Calculated properties

Q: What does PBEsol+D3(BJ) give for Cs₂InBr₅ (space group P4/mmm) (remark: doubtful: it includes the strain energy of another functional's geometry)?
A: The E_f is -1.6 eV per atom.

Task: estimate the r2SCAN result for Ca₂Rh₂Al₃ (space group C2/m).
Answer: compression modulus 75 GPa

Q: What does BLYP give for CrRh₄ (space group I4/m) (remark: doubtful: it includes the strain energy of another functional's geometry)?
A: The E_f is 0.0 eV per atom.

Q: What does r2SCAN give for Ca₃Rh₂(SeO₃)₆ (space group R3̄c)?
A: The principal EFG component Vzz at the Ca site is 1.65 ×10²¹ V/m², the asymmetry parameter η of the Ca EFG tensor is 0.39, the magnitude of the Ca quadrupole coupling constant is 1.62 MHz, the highest NQR transition frequency for Ca is 0.343 MHz, the principal EFG component Vzz at the Se site is -35.8 ×10²¹ V/m² and the asymmetry parameter η of the Se EFG tensor is 0.11.

Task: estimate the r2SCAN result for Pb2Ti4O9F2 (space group C2/m) (at 300 K).
Answer: percentage ratio of third-order to harmonic forces under classical thermal sampling 15, four-phonon percentage of the total scattering rate of heat-carrying phonons 15 and wave-like tunneling share of κL in percent 40

Q: What does r2SCAN give for Ga₂Ti₇O₆(111) surface (space group C2/m)?
A: The E_surf is 1.4 J m-2.

Task: estimate the HSE06 result for C on O's site next to Ta on Zr's site in monoclinic ZrO2 (space group P21/c) (remark: the host may rearrange around C_O(+4)).
Answer: E_bind for C(O)[+4] + Ta(Zr)[+1] ⇌ (C(O)–Ta(Zr))[+5] (isolated defects minus complex) -0.12 eV

Q: What does r²SCAN+D3(BJ) give for pyrophyllite dehydroxylate (Al₂Si₄O₁₁) (-1.5% uniaxial deformation along [010])?
A: The lowest zone-centre optic mode frequency (negative when imaginary) is 62.36 cm⁻¹.

Task: estimate the PET-OMat-S (machine-learned potential) result for GaAl2BN4 (space group I-4) (at 4 GPa).
Answer: orientation-averaged phonon thermal conductivity at room temperature 62.27 W/m·K, lattice thermal conductivity κ⊥ (normal to c) at room temperature 66.73 W/m·K, lattice thermal conductivity in the c direction at room temperature 53.33 W/m·K and directionally averaged lattice thermal conductivity at room temperature without isotope scattering 66.17 W/m·K

Q: What does r²SCAN+U give for MgCoPdO₄ (space group Imma) (remark: may be too low, without LO-TO splitting)?
A: The highest phonon frequency ω_max is 658 cm⁻¹.

Q: What does r²SCAN+U give for FrGdW₂O₈ (space group C2/c)?
A: The hole effective mass at 15° from the normal to the ab plane is 1.2 m_0, the effective mass of holes at 15° to the a-axis is 3.5 m_0 and the effective mass of holes in the b direction is 3.6 m_0.

Q: What does HSE06 give for Cs2Zn2AsSb (space group P-6m2)?
A: The volume per atom is 34 Å^3/atom.

Q: What does the RPA on the spins' coupling (on r²SCAN+U's orbitals) give for CsNiO₂ (space group Fd3̄m)?
A: The E_AFM − EFM (RPA) is -457 meV per magnetic atom and the single-anion-mediated magnetic coupling from the RPA is -114.3 meV.

Task: estimate the r²SCAN with HSE06 band edges result for Si on the Ga site in ZnGa₂SiAs₄ (space group I4̄2m) (in the growth environment that most promotes this defect).
Answer: ΔHf (EF = E_VBM + Eg/2) 0.51 eV

Q: What does r2SCAN give for ThFeAsN (space group P4/nmm)?
A: The lattice vibrational free energy at 50 K is 43 meV atom⁻¹, the lattice vibrational free energy at 100 K is 39 meV atom⁻¹, the lattice vibrational free energy at 200 K is 23 meV atom⁻¹, the lattice vibrational free energy at 600 K is -123 meV atom⁻¹ and the lattice vibrational free energy at 1000 K is -341 meV atom⁻¹.

Q: What does r2SCAN give for CaInF₅ (space group C2/c)?
A: The shear modulus of elasticity is 27.3 GPa, the Young's modulus is 72.8 GPa, the Poisson ratio is 0.33, the D_calc is 3.68 g cm⁻³, the modulus of hydrostatic compression is 72.1 GPa and the AU is 5.9.

Task: estimate the HSE06 result for a neutral Pd vacancy in Sc5PtPd2 (space group Fmmm) (32-atom cell, from the pure elements) (remark: doubtful: it includes the strain energy of another functional's geometry).
Answer: defect formation energy 2.1 eV

Task: estimate the r2SCAN result for Ni₂AlP (space group P2₁/c).
Answer: elastic stiffness constant C44 121 GPa, elastic stiffness constant C55 116 GPa, elastic stiffness constant C66 88.5 GPa, elastic stiffness constant C15 3.7 GPa, elastic stiffness constant C25 -7.2 GPa and elastic stiffness constant C35 5.5 GPa

Q: What does r²SCAN+rVV10 give for RbTlZrTe₃ (space group P2₁/m)?
A: The principal EFG component Vzz at the Zr site is -2.43 ×10²¹ V/m², the asymmetry parameter η of the Zr EFG tensor is 0.02, the magnitude of the Zr quadrupole coupling constant is 10.3 MHz and the highest NQR transition frequency for Zr is 3.10 MHz.

Q: What does r2SCAN give for BaMg2Ag (space group R3m)?
A: The Ba atomic magnetic moment μ(Ba) is 0.04 μB.

Task: estimate the r2SCAN result for LaCu₂Ga₅ (space group Immm).
Answer: average volume of lanthanum atoms by Bader partitioning 22.7 Å³, average volume of copper atoms by Bader partitioning 15.1 Å³ and average volume of gallium atoms by Bader partitioning 17.4 Å³

Q: What does r2SCAN give for Fr₄AmO₅ (space group C2)?
A: The E_f is -1.8 eV per atom.

Q: What does r2SCAN give for SrNi₅Ge₂ (space group Immm)?
A: The width of the hyperbolic region is 0.00 eV and the mean ε2 over 800–2500 nm (interband only, no Drude term) is 44.

Q: What does r2SCAN give for Co₄HfNbSi₄ (space group Cmmm) (using the Co₄HfZrSi₄ cell parameters)?
A: The electronic DOS in a window of about ±0.2 eV centered on the Fermi energy is 0.463 states/eV per atom.